First-principles data

* Tc2MnKO8 (space group P-3m1): r2SCAN meta-GGA theoretical width of the forbidden gap in the insulating spin sub-band 1.55 eV